Simulation summary

Cu2AlGa3O8 [R-3m] by GGA-PBEsol => lowest optical phonon at the zone centre (negative if imaginary) 126.5 cm⁻¹
InGa5As6 [P31m] by GGA-PBEsol => lowest optical phonon at the zone centre (negative if imaginary) 49.92 cm⁻¹, mean lattice thermal conductivity at 300 K 18.37 W/(m K), lattice thermal conductivity across the c axis at 300 K 17.92 W/(m K), lattice thermal conductivity along the c axis at 300 K 19.28 W/(m K), mean lattice thermal conductivity at 300 K with a single isotope of each element 18.51 W/(m K)
Pd2CuSn [P4/mmm], under an applied pressure of 4 GPa by SevenNet-l3i5 (machine-learned potential) => lowest optical phonon at the zone centre (negative if imaginary) 83.05 cm⁻¹
AgCu4CoSn2 [Pmm2] by PET-OMat-S (machine-learned potential) => lowest optical phonon at the zone centre (negative if imaginary) 50.28 cm⁻¹
ilmenite-type ZnSnO3 [R-3], +1.2% [0001] uniaxial strain by GGA-PBEsol => lowest optical phonon at the zone centre (negative if imaginary) 110.6 cm⁻¹
NaSnH [P21/m] by PET-MAD-S 1.6 (machine-learned potential) => lowest optical phonon at the zone centre (negative if imaginary) 80.87 cm⁻¹
Mo3S5Se [R3], using the Zr3S5Se cell parameters by r2SCAN+rVV10 => lowest optical phonon at the zone centre (negative if imaginary) -29.31 cm⁻¹
Ba2Bi2O2S3 [C2/m] by r²SCAN => lowest optical phonon at the zone centre (negative if imaginary) 38.23 cm⁻¹, mean electronic relative permittivity 6.802, long-wavelength refractive index (mean over directions) 2.608